| compound | space group | method | E_form [eV/atom] |
|---|---|---|---|
| orthorhombic Pb4ZnS4Te | Imm2 | PET-MAD-S 1.6 (machine-learned potential) | -0.5 |